DFT results

With r2SCAN, we obtain for a TiSb₂ contact on GaSb(001) an interfacial energy of 0.77 J m⁻².

Calculations on tetragonal AuGeP₂ in I-42d with r2SCAN yield a Re εr at 633 nm wavelength of 3.0 and an ε2 at 633 nm of 8.5.

Calculations on monoclinic RbCe₂Br₆ in C2/c with r2SCAN+U yield a m*_DOS (electrons) of 15 m₀, a CB effective density of states at room temperature of 1.4e+21 cm^-3, a CB1–CB2 separation within the CBM spin channel of 0.00 eV, an energy offset to the CBM of the other spin channel of 0.71 eV, an effective hole mass for density of states calculations of 15 m₀ and a valence band effective density of states Nv at room temperature of 1.4e+21 cm^-3.

Calculations on hexagonal CsTmS₂ in P6₃/mmc with r2SCAN+rVV10 yield an atomic volume of 28 Å3/atom.

With r2SCAN, we obtain for trigonal TlSb(AsO₄)₂ in P-3 an atomic volume of 16 Å3/atom.

With r2SCAN+rVV10 with HSE06 band edges, we obtain for P6422 TaSi2(0001) on Fm-3m Li2Se(111) (remark: this method failed a lab check: a barrier's change between two metals on one substrate) an electron injection barrier of 1.34 eV and a hole injection barrier of 2.33 eV.

With r2SCAN, we obtain for orthorhombic Y₂Au₃In in Fmmm a calculated Eg^SOC of 0.00 eV.

With r2SCAN+rVV10, we obtain for rhombohedral Rb₃AuTe₂ in R-3c a 4p orbital population per Rb atom (occupied states) of 6.0, a Rb 4p-band center vs. VBM (occupied states) of -10.93 eV, a 5d orbital population per Au atom (occupied states) of 9.8, an Au 5d-band center vs. VBM (occupied states) of -2.95 eV, a 5s orbital population per Te atom (occupied states) of 1.8 and a Te 5s-band center vs. VBM (occupied states) of -9.58 eV.